At the AMSET without the carriers' screening of phonons (r²SCAN's bands fitted to HSE06's, with spin-orbit coupling) level, Mg2Te3O8 [C2/c] shows a fraction of electron scattering due to polar phonons in the pure crystal at 900 K of 97 %, a best-to-worst-axis S²σ ratio at 900 K from AMSET, at the electron concentration that maximizes the best-axis S²σ of 5.3, an AMSET-calculated best-axis power factor (PF) at 900 K, maximized over electron concentration of 4.3 μW/(cm K²), an electrical conductivity at an electron concentration of 10¹⁹ cm⁻³ and 900 K (AMSET) of 1 S/cm and an AMSET-calculated mobility at 900 K for an electron concentration of 10¹⁹ cm⁻³ of 1 cm²/(V s).